Task: estimate the DFT (r2SCAN) result for MoMnCo2 [Fm-3m].
Answer: nearest-neighbour Mn–Co distance 2.54 Å and nearest-neighbour Mo–Co distance 2.54 Å

Task: estimate the DFT (r2SCAN) result for Y3PdAl2 [P4/mmm].
Answer: nearest-neighbour Y–Pd distance 3.04 Å and nearest-neighbour Y–Al distance 3.12 Å

Task: estimate the r2SCAN+rVV10 result for Pt2Se3 [R-3m].
Answer: nearest-neighbour Pt–Se distance 2.44 Å

Task: estimate the DFT (r2SCAN) result for Ra2CaC6O6N6 [R-3].
Answer: nearest-neighbour C–O distance 1.29 Å, nearest-neighbour C–N distance 1.35 Å, nearest-neighbour Ca–O distance 2.35 Å and nearest-neighbour Ra–N distance 2.94 Å

Q: What does DFT (r2SCAN) give for Sc6Ni18Ge11 [Immm]?
A: The nearest-neighbour Ni–Ge distance is 2.24 Å, the nearest-neighbour Sc–Ge distance is 2.69 Å and the nearest-neighbour Sc–Ni distance is 2.69 Å.

Task: estimate the DFT (r2SCAN) result for Ca3Ag5F12 [P-62m].
Answer: nearest-neighbour Ca–F distance 2.18 Å and nearest-neighbour Ag–F distance 2.31 Å

Q: What does r2SCAN+rVV10 give for ScPuI4 [P2/m]?
A: The nearest-neighbour Sc–I distance is 2.99 Å and the nearest-neighbour Pu–I distance is 3.13 Å.

Q: What does DFT (r2SCAN) give for Ni2GaGe2 [Pmmn]?
A: The nearest-neighbour Ni–Ge distance is 2.45 Å and the nearest-neighbour Ni–Ga distance is 2.47 Å.

Q: What does DFT (r2SCAN) give for Hf6Fe5Rh [Immm]?
A: The nearest-neighbour Hf–Fe distance is 2.70 Å and the nearest-neighbour Hf–Rh distance is 2.76 Å.

Task: estimate the DFT (r2SCAN) result for Ni3Ir8 [C2/m].
Answer: nearest-neighbour Ni–Ir distance 2.63 Å and Ir–Ir nearest-neighbor distance 2.64 Å

Q: What does r2SCAN+rVV10 give for KAs [P212121]?
A: The As–As nearest-neighbor distance is 2.48 Å and the nearest-neighbour K–As distance is 3.28 Å.

Q: What does r2SCAN+rVV10 give for ScPSe2S2 [P-1]?
A: The nearest-neighbour P–S distance is 2.06 Å, the nearest-neighbour P–Se distance is 2.16 Å and the nearest-neighbour Sc–S distance is 2.66 Å.

Task: estimate the r2SCAN+rVV10 result for C15H13N5O [P-1].
Answer: nearest-neighbour C–H distance 1.07 Å, C–C nearest-neighbor distance 1.20 Å, nearest-neighbour C–O distance 1.22 Å and nearest-neighbour C–N distance 1.29 Å

Task: estimate the DFT (r2SCAN) result for MnInTiSe3 [P21/m].
Answer: nearest-neighbour Mn–Se distance 2.46 Å, nearest-neighbour Ti–Se distance 2.61 Å and nearest-neighbour In–Se distance 3.13 Å

Task: estimate the DFT (r2SCAN) result for Hf4InC2Te [P-6m2].
Answer: nearest-neighbour Hf–C distance 2.30 Å, nearest-neighbour Hf–Te distance 2.92 Å and nearest-neighbour Hf–In distance 3.14 Å

Task: estimate the DFT (r2SCAN) result for Y3Cu2 [Cmmm].
Answer: Cu–Cu nearest-neighbor distance 2.59 Å and nearest-neighbour Y–Cu distance 2.84 Å

Task: estimate the r2SCAN+rVV10 result for NH4AlI4 [I41/a].
Answer: nearest-neighbour N–H distance 1.03 Å and nearest-neighbour Al–I distance 2.55 Å

Task: estimate the DFT (r2SCAN) result for Pb3Mg3(TeO6)(PO4)2 [P321].
Answer: nearest-neighbour P–O distance 1.53 Å, nearest-neighbour Te–O distance 1.92 Å, nearest-neighbour Mg–O distance 1.94 Å and nearest-neighbour Pb–O distance 2.35 Å

Q: What does DFT (r2SCAN) give for TiVSnC [P-3m1]?
A: The nearest-neighbour V–C distance is 2.05 Å, the nearest-neighbour Ti–C distance is 2.13 Å and the nearest-neighbour V–Sn distance is 2.87 Å.

Task: estimate the DFT (r2SCAN) result for NbMnRuRh [F-43m].
Answer: nearest-neighbour Mn–Ru distance 2.69 Å, nearest-neighbour Nb–Rh distance 2.69 Å and nearest-neighbour Nb–Ru distance 2.69 Å

Task: estimate the DFT (r2SCAN) result for Y3Co2In3 [Amm2].
Answer: nearest-neighbour Co–In distance 2.77 Å and nearest-neighbour Y–Co distance 2.89 Å

Task: estimate the DFT (r2SCAN) result for sillenite Bi12TiO20.
Answer: nearest-neighbour Ti–O distance 1.83 Å and nearest-neighbour Bi–O distance 2.08 Å

Q: What does r2SCAN+rVV10 give for Ce4N2Te3 [Pnma]?
A: The nearest-neighbour Ce–N distance is 2.29 Å and the nearest-neighbour Ce–Te distance is 3.12 Å.

Q: What does DFT (r2SCAN) give for La2Ir3Si5 [Ibam]?
A: The nearest-neighbour Ir–Si distance is 2.41 Å and the nearest-neighbour La–Si distance is 3.04 Å.

Task: estimate the DFT (r2SCAN) result for Pd6BiSb [P4/mmm].
Answer: Pd–Pd nearest-neighbor distance 2.81 Å, nearest-neighbour Pd–Sb distance 2.84 Å and nearest-neighbour Pd–Bi distance 2.88 Å

Q: What does DFT (r2SCAN) give for Ca4PdAu [P4/mmm]?
A: The nearest-neighbour Ca–Pd distance is 3.06 Å and the nearest-neighbour Ca–Au distance is 3.09 Å.

Q: What does DFT (r2SCAN) give for Sr3SeO6 [R-3]?
A: The nearest-neighbour Se–O distance is 1.81 Å and the nearest-neighbour Sr–O distance is 2.38 Å.

Task: estimate the r2SCAN+rVV10 result for PbHfCl6 [P-31c].
Answer: nearest-neighbour Hf–Cl distance 2.46 Å and nearest-neighbour Pb–Cl distance 2.87 Å

Task: estimate the DFT (r2SCAN) result for Rh2TiSb [I4/mmm].
Answer: nearest-neighbour Rh–Sb distance 2.78 Å and nearest-neighbour Rh–Ti distance 2.78 Å

Q: What does DFT (r2SCAN) give for Zr2Fe3Co [R-3m]?
A: The nearest-neighbour Fe–Co distance is 2.50 Å and the nearest-neighbour Zr–Fe distance is 2.92 Å.

Q: What does DFT (r2SCAN) give for CaNbVIr2 [I-4m2]?
A: The nearest-neighbour Nb–Ir distance is 2.52 Å, the nearest-neighbour V–Ir distance is 2.52 Å and the nearest-neighbour Ca–Ir distance is 3.33 Å.

Task: estimate the DFT (r2SCAN) result for Cu11Al9 [P2/m].
Answer: Cu–Cu nearest-neighbor distance 2.38 Å and nearest-neighbour Cu–Al distance 2.40 Å